Calculated properties

* Ti8C2N3 [C2/m, monoclinic], dilute solid solution of chromium: r²SCAN heat of solution of Cr 1.19 eV, heat of solution of Cr at saturation 1.19 eV, change of volume by one atom of Cr -1.4 Å³